First-principles data

r²SCAN gives orthorhombic CrCoNi14 (space group Amm2, orthorhombic) a total spin moment of 14.31 μB per formula unit.
r²SCAN predicts that orthorhombic MnGeOS (space group Pbca, orthorhombic) has a total spin moment of 0.00 μB per formula unit.
r²SCAN predicts that monoclinic FeSb4 (space group C2/m, monoclinic) has a total spin moment of 0.00 μB per formula unit.
HSE06 gives rhombohedral MgFe2PdO6 (space group R3, rhombohedral) a total spin moment of 0.00 μB per formula unit.
r²SCAN predicts that orthorhombic MgNiGe (space group Pnma, orthorhombic) has a total spin moment of 0.00 μB per formula unit.
HSE06 predicts that rhombohedral NaTbS2 (space group R-3m, rhombohedral) (remark: other calculations of this phase find no net moment) has a total spin moment of 6.0 μB per formula unit.
rev-vdW-DF2 predicts that rhombohedral VMoS2Se2 (space group R3m, rhombohedral) (remark: another spin order may be lower) has a total spin moment of 0.78 μB per formula unit.
r²SCAN gives NiNb2O6 (space group Cmmm) (remark: not the ground state) a total spin moment of 2.00 μB per formula unit.
LDA predicts that TiN has a total spin moment of 0.00 μB per formula unit.
r²SCAN predicts that tetragonal BaMo2N4 (space group I-4, tetragonal) has a total spin moment of 0.00 μB per formula unit.
r²SCAN gives cubic CsClO4 a total spin moment of 0.00 μB per formula unit.
LDA gives L12 Ni3Fe (space group Pm-3m, cubic) a total spin moment of 4.69 μB per formula unit.
r²SCAN predicts that cubic Sc32CrSb31 (space group Im-3m, cubic) has a total spin moment of 14.84 μB per formula unit.
r²SCAN predicts that trigonal Mn2ZnTe3 (space group P-3m1, trigonal) (remark: another spin order may be lower) has a total spin moment of 9.09 μB per formula unit.
r²SCAN predicts that ZrCu (space group Pm-3m) has a total spin moment of 0.79 μB per formula unit.
BEEF-vdW predicts that Zr2Co2Zn (space group Immm) has a total spin moment of 0.00 μB per formula unit.
r²SCAN gives orthorhombic Sr3Zr2O7 (space group Ccce, orthorhombic) a total spin moment of 0.00 μB per formula unit.
r2SCAN+U predicts that tetragonal CoZrAs2O6 (space group I-42d, tetragonal) has a total spin moment of 0.00 μB per formula unit.
r²SCAN gives rhombohedral FeGa (space group R-3m, rhombohedral) a total spin moment of 2.35 μB per formula unit.
HSE06+D3 gives monoclinic SrBi2O4 (space group C2/m, monoclinic) a total spin moment of 0.00 μB per formula unit.
r2SCAN+rVV10 predicts that tetragonal SrPbRu2O6 (space group I-42m, tetragonal) (remark: another spin order may be lower) has a total spin moment of 4.02 μB per formula unit.
optB88-vdW gives monoclinic V2OH2F2 (space group C2/c, monoclinic) (remark: another spin order may be lower) a total spin moment of 4.00 μB per formula unit.
r2SCAN+U+rVV10 gives monoclinic KCo(C2H8N2)(CO3)2·H2O (space group P2/c, monoclinic) a total spin moment of 0.00 μB per formula unit.
N12 gives monoclinic Ti3Ga2 (space group C2/m, monoclinic) a total spin moment of 0.00 μB per formula unit.